First-principles data

Task: estimate the DFT-PBEsol result for PtSe (P4₂/m).
Answer: unit cell volume 311.5 Å³, number of formula units Z 8 and volume per atom 19.47 Å³

Q: What does AM05 give for TlAgGeF₆ (P312)?
A: The unit cell volume (Z = 1) is 166.2 Å³.

Task: estimate the DFT-PBEsol result for AlGa₃In₄N₈ (P3m1).
Answer: unit cell volume 212.5 Å³, number of formula units Z 1 and volume per atom 13.28 Å³

Q: What does DFT-r2SCAN give for sodium hyperoxide (Pbca)?
A: The unit cell volume (Z = 4) is 152.6 Å³.

Task: estimate the HSEsol result for KYbSiS4 (P21).
Answer: unit cell volume (14 atoms) 332.8 Å³

Task: estimate the vdW-DF3-opt1 result for SnGaCo (F-43m).
Answer: unit cell volume (Z = 4) 202.2 Å³ and volume per atom 16.85 Å³

Q: What does DFT-r2SCAN give for γ-Nb₄N₃?
A: The unit cell volume (14 atoms) is 166.5 Å³.

Task: estimate the DFT-PBE result for MgZn3O4 (Amm2).
Answer: unit cell volume 197.3 Å³ and number of atoms in the cell 16